Calculated properties

Compound & Space group & System & Functional & Remark & Result & experiment \\
\hline
CuAuSn & I4/mmm & +3.6% uniaxial strain along [100] & r2SCAN & - & volume 18.3 Å³ per atom & - \\
trigonal NaTlTiF6 & P312 & - & r2SCAN shifted to the HSE06 gap & - & refractive index at 589 nm (across c) 1.59; refractive index at 589 nm (along c) 1.60 & - \\
tetragonal BaZnPF & P4/nmm & barium-site vacancy (VBa) & r2SCAN with HSE06 band edges & - & transition level above valence band (0/-1) 0.05 eV; transition level below conduction band (0/-1) 1.18 eV; transition level above valence band (-1/-2) 0.19 eV; transition level below conduction band (-1/-2) 1.04 eV & - \\
Sn5O6 & P21/c & O 1s core level, reference: IrO2, in space group 136 & r2SCAN & - & binding energy from the valence band top 529.43 eV; binding energy shift -0.57 eV; initial state part of the shift -1.72 eV; screening part of the shift 1.15 eV & - \\
monoclinic Hg3(BF4)2F4 & C2/c & - & HSE06+D3 & - & computed least direct gap 4.18 eV; computed band gap with spin-orbit coupling 3.56 eV; density 5.62 g/cm³; energy above competing phases -1 meV/atom & - \\
Bi4V2O11 & Cm & holes & r2SCAN with spin–orbit coupling & - & highest power factor over relaxation time (300 K) 6.4 ×10¹⁰ W/(m K² s); highest power factor over relaxation time (600 K) 12 ×10¹⁰ W/(m K² s); highest power factor over relaxation time (900 K) 13 ×10¹⁰ W/(m K² s) & - \\
orthorhombic LiMg2InSe4 & Pmn21 & hydrogen in an interstitial position (H_i), at the chemical potential limit most favorable to the defect & r2SCAN+rVV10 with HSE06 band edges & - & formation energy with Fermi level in mid gap 1.51 eV & - \\
trigonal Bi2Ge2Se5 & P-3m1 & - & r2SCAN+rVV10 & has imaginary modes & most imaginary phonon frequency -67 cm-1; highest phonon frequency 190 cm-1 & - \\
orthorhombic cobalt sesquioxide & Pbca & - & HSE06 & - & computed least direct gap 3.58 eV; computed band gap with spin-orbit coupling 3.56 eV & Co2O3 (phase not stated): band gap 1.8 eV (approximate value) \\
cubic Zr12Sn3MoO32 & I-43m & - & HSE06 & - & computed band gap 3.47 eV & - \\
monoclinic PbMg2SeTe2 & Cm & - & PBEsol & - & volume 34.1 Å³ per atom & - \\
tetragonal Fe7Zn & P4/mmm & double counting: fixed, bands: pbesol, kelvin: 600 & PBEsol+DMFT at 600 K with a fixed double counting & - & magnetic ions' share of the states at the poorer edge of the gap by DMFT, taken as 0 if there is no gap or a wide band sets it 0.00 %; mean lasting moment of the Fe atoms by DMFT 1.79 μB & - \\
C7H16ClNO4 & P21 & - & r2SCAN+rVV10 & - & energy above hull 153 meV/atom; cohesive energy 4.23 eV/atom; density 1.52 g/cm³ & - \\
tetragonal cadmium silicon diphosphide & I-42d & hydrogen in an interstitial position (H_i), at the chemical potential limit most favorable to the defect & r2SCAN with HSE06 band edges & - & formation energy with Fermi level at valence band top (charge +1) 0.47 eV; formation energy with Fermi level at valence band top (charge -1) 3.39 eV & - \\
orthorhombic LuNiGa2 & Cmcm & - & HLE17 & doubtful: the average over energy may be far from the value at the Fermi level itself, and can even change the other way & density of states within about 0.2 eV of the Fermi level 0.360 states/eV per atom & - \\
a-Si-Al-La-Ti-O (cation ratio Si:Al:La:Ti = 78:8:8:6) & - & - & HSE06 & a learned potential made the glass & computed gap with tail states 4.984 eV & - \\
Mg2CdZnSe4 & I-42m & - & HSE06 & - & electron effective mass 0.17 electron masses & - \\
tetragonal ordered CdS0.6Se0.4 & I-4m2 & uniaxial strain ε = +2% along [001] & PBEsol & - & lowest optical phonon at the zone centre (negative if imaginary) 35.25 cm⁻¹ & - \\
Fr5Pt3N3 & P-62m & - & r2SCAN+rVV10 & - & states at Fermi level with spin-orbit coupling 0.34 per eV per atom & - \\
Cs2PdH2 & Pnnm & - & HSE06 & - & computed smallest direct gap 2.542 eV & - \\
monoclinic Pd5P & C2/m & - & r2SCAN & - & interband ε2 (0.5 eV) 67; interband ε2 (0.75 eV) 40; interband ε2 (1 eV) 36; interband ε2 (1.25 eV) 33; interband ε2 (1.5 eV) 25; interband ε2 (2 eV) 16 & - \\
silicon disulfide (010) [Ibam] on a NaMgAs(101) [P4/nmm] substrate, lattice match 3 & - & - & r2SCAN+rVV10 & - & work of separation 0.233 J/m²; shortest distance across 2.81 Å; interface dipole -0.0329 eV & - \\
rhombohedral NaNCO & R-3 & at the lattice parameters of AgNCO & CAM-B3LYP & - & computed band gap 9.30 eV & - \\
tetragonal CuFe6Ni7 & P4/mmm & pressure: 1.5 GPa & PET-OMat-S (machine-learned potential) & - & volume 11.1 Å³ per atom & - \\
Ag4CuF6 & P4/mnc & - & r2SCAN+U & - & nearest neighbours (Cu–F) 1.87 Å; nearest neighbours (Ag–F) 2.45 Å & - \\
rhombohedral Ba2CoSn & R3m & - & r2SCAN & - & volume 42.1 Å³ per atom & - \\
alpha-LiAB & - & mobile electrons & r2SCAN with spin–orbit coupling & - & highest power factor over relaxation time (300 K) 3.2 ×10¹⁰ W/(m K² s); highest power factor over relaxation time (600 K) 9.2 ×10¹⁰ W/(m K² s); highest power factor over relaxation time (900 K) 16 ×10¹⁰ W/(m K² s) & - \\
monoclinic AgSnF5 & C2/c & - & r2SCAN & - & formation energy -2.26 eV per atom & - \\
rhombohedral zirconium(IV) oxynitrate & R-3 & - & r2SCAN+rVV10 & - & volume 14.1 Å³ per atom & - \\
triclinic tin(II) sulfide & P-1 & hole transport & r2SCAN with spin–orbit coupling & The undoped crystal's own electrons and holes change the coefficient by 10 μV/K or more up to 10¹⁸ per cm³ at 900 K, and the second set's often at heavier doping and lower temperature too. Those values hang on the gap, and on giving electrons and holes the same relaxation time. r2SCAN usually makes a gap too narrow. HSE06 gives these bands a gap of 0.99 eV & Seebeck coefficient at 900 K (doping 1e+18 per cm³) 320 μV/K; Seebeck coefficient at 900 K (doping 1e+19 per cm³) 410 μV/K; Seebeck coefficient at 900 K (doping 1e+20 per cm³) 228 μV/K; Seebeck coefficient at 900 K (doping 1e+21 per cm³) 88 μV/K & - \\
monoclinic BeHg2Te2Se & Cm & - & PBEsol & - & volume 28.3 Å³ per atom & - \\
triclinic Bi3SbO8 & P-1 & (1 0 0) surface plane & r2SCAN & - & surface energy 0.74 J/m² & - \\